r²SCAN predicts that a (130)-oriented surface of BaPd4Sb4 (barium palladium antimonide) (space group I4/m) has a work function of 4.03 eV.